orthorhombic GeOCl2 in Pnna by r²SCAN+rVV10 → volume 25.2 Å³ per atom
hexagonal OsIr in P-6m2 by DFT-r2SCAN → volume 14.1 Å³ per atom
orthorhombic BaSrPbF6 in Imm2, +2% axial strain in the [100] direction by PET-OMat-S (machine-learned potential) → volume 18.6 Å³ per atom
LiCo(PO4)F in P-1 by r²SCAN+U → volume 10.7 Å³ per atom